First-principles data

Se (space group R3̄m, #166) by PBE => enthalpy of formation 0.17 eV atom⁻¹ [observed: Se (amorphous): formation enthalpy 5 kJ/mol (relative to trigonal Se)]
TiVO3 (space group R-3) by r2SCAN+rVV10 => enthalpy of formation -3.04 eV atom⁻¹
1T-FeCl₂ (space group P3̄m1, #164) by r2SCAN+rVV10 => enthalpy of formation -1.15 eV atom⁻¹ [observed: FeCl2 (lawrencite, R-3m): formation enthalpy -341.8 kJ/mol (298 K)]
BaNiAs (space group P6̄m2, #187) by r2SCAN+rVV10 => enthalpy of formation -0.82 eV atom⁻¹
NiHfN (space group P4/nmm, #129) by PBE => enthalpy of formation -1.09 eV atom⁻¹
3R-Ta₂CS₂ by r2SCAN+rVV10 => enthalpy of formation -1.03 eV atom⁻¹
Pd2TiBO5 (space group P4/nmm) by r2SCAN => enthalpy of formation -1.75 eV atom⁻¹
SrLaBr₅ (space group P6₃/m, #176) by r2SCAN => enthalpy of formation -2.34 eV atom⁻¹